Computed values

LiPd2H2 (space group Immm) by r2SCAN => density 7.67 g/cm³, states at Fermi level 0.21 per eV per atom
orthorhombic In₂(BF₄)F (space group No. 58) by r2SCAN => calculated band gap 3.4 eV
chalcopyrite-type LiPN₂, pressure: 10 GPa by PBEsol => lowest optical phonon at the zone centre (negative if imaginary) 362.3 cm⁻¹, mean lattice thermal conductivity at 300 K 62.52 W/(m K), lattice thermal conductivity across the c axis at 300 K 59.19 W/(m K), lattice thermal conductivity along the c axis at 300 K 69.17 W/(m K), mean lattice thermal conductivity at 300 K with a single isotope of each element 65.49 W/(m K)
hexagonal NaCa₄ intermetallic (space group No. 194) by phonons alone in r²SCAN, at 300 K => mean free path of electrons at 300 K in r2SCAN 20.8 nm
tetragonal tantalum vanadium hydride TaVH₄ (space group No. 123) by r2SCAN => magnetic moment 0.2 μB per atom
trigonal barium gallium germanide BaGaGe (space group No. 156) by PBEsol => density 5.75 g/cm³, states at Fermi level 0.49 per eV per atom
monoclinic strontium zirconium niobium oxide Sr₂ZrNbO₆ (space group No. 14) by r2SCAN => magnetic moment 0.0 μB per atom
rock-salt CdO, biaxial ε∥ = +0.75%, (111) plane by LDA => calculated band gap 0.0 eV; vs expt.: unstrained CdO (rocksalt, Fm-3m): band gap 0.84 eV (300 K, indirect)
trigonal calcium thallium nitride Ca₂Tl₂N (space group No. 164) by r²SCAN+rVV10 => formation energy -0.7 eV per atom
Rb2TlIBr2 (space group P-3m1) by DD-RSH-CAM with spin-orbit coupling => calculated band gap 4.5 eV
As (space group Pm-3m) by r2SCAN => density 6.28 g/cm³, energy above competing phases 166 meV/atom, cohesive energy 2.71 eV/atom, states at Fermi level 0.39 per eV per atom; vs expt.: As (R-3m): cohesive energy 2.96 eV per atom (0 K); As (grey, trigonal, R-3m): density 5.73 g/cm³ (298 K)
hexagonal titanium niobium aluminum carbide TiNbAlC (space group No. 187) by SevenNet-l3i5 (machine-learned potential) => formation energy -0.7 eV per atom
cubic LiCaAu intermetallic (space group No. 216) by r2SCAN => density 5.21 g/cm³, energy above competing phases 152 meV/atom, cohesive energy 2.84 eV/atom, states at Fermi level 0.38 per eV per atom
Li3PtH3 (space group P4/mmm) by phonons alone in r²SCAN, at 300 K => mean free path of electrons at 300 K in r2SCAN 37.8 nm
tetragonal Si₂O₃Br₂ (space group No. 80) by r2SCAN => volume 22 Å³ per atom
tetragonal ScAl₂Rh intermetallic (space group No. 123) by PET-OMAD-S (machine-learned potential) (remark: doubtful: the cell and its end members may not have kept one structure) => energy of mixing from ScRh3 and ScAl3 in the Pm-3m structure -154.5 meV/atom